Simulation summary

Q: What does DFT (r2SCAN) give for orthorhombic Pd5 Sn2 in Cccm, orthorhombic?
A: The CIELAB lightness L* is 80, the colour parameter a* is 2, the color parameter b* is 3 and the metric chroma C*ab is 4.